Simulation summary

We ran rVV10 on Ge2C3 [R3m] and found that its unit cell volume (hexagonal axes) is 349.7 Å³, its number of atoms in the cell is 30 and its volume per atom is 11.66 Å³.